DFT results

MACE-MPA-0 (machine-learned potential) predicts that Y2PdAg (Fm-3m) has a formation energy per atom of -0.6 eV per atom.
GGA-PBEsol gives NiTaTi$_2$ (P4/mmm) a D(E) averaged from about 0.2 eV below to about 0.2 eV above E$_F$ of 0.904 states/eV per atom and an average v$_F$ of 2.765 10⁵ m/s.